Simulation summary

With r²SCAN + SOC, we obtain for HfZrFe in C2/m a μ_orb of Fe (spins ∥ [1 0 −2]) of 0.042 μB and a m_orb(Fe) for M ∥ b of 0.029 μB.
Calculations on MoFeAs2 in Pmc2_1 with r²SCAN + SOC yield a Mo orbital moment for magnetization along the a axis of 0.000 μB, a m_orb(Mo) for M ∥ b of -0.005 μB and a m_orb(Fe) for M ∥ b of 0.057 μB.
Calculations on Cr2MnSi6 in C222 with r²SCAN + SOC yield an orbital moment of Cr for c-axis magnetisation of -0.003 μB.
With r²SCAN + SOC, we obtain for tolbachite (CuCl2) a Cu orbital moment for magnetization along [0.07 1 0.07] of 0.022 μB and a Cu orbital moment for magnetization along [0.96 −0.30 1] of 0.022 μB.
With r²SCAN + SOC, we obtain for Ag2MnInS4 in I-4 an orbital moment of S for c-axis magnetisation of -0.002 μB and a S orbital moment for magnetization along the a axis of -0.003 μB.
Calculations on MnN in F-43m with r²SCAN + SOC yield a μ_orb of N (spins ∥ [110]) of -0.001 μB.
Calculations on SrFeRuGe2 in I-4m2 with r²SCAN + SOC yield a Fe orbital moment for magnetization along the a axis of 0.067 μB and a Ru orbital moment for magnetization along the a axis of 0.009 μB.
With r²SCAN + SOC, we obtain for CuInCr4Te8 in F-43m a Cu orbital moment for magnetization along the a axis of 0.003 μB and a Cr orbital moment for magnetization along the a axis of 0.016 μB.